DFT results

| compound | space group | theory | remark | mixing enthalpy with respect to R3̄m K₂PbS₂O₈ and R3̄m K₂PbSe₂O₈ [meV atom⁻¹] |
|---|---|---|---|---|
| K2PbSeSO8 | R3m | PBEsol | doubtful: the cell and its end members may not have kept one structure | 3.808 |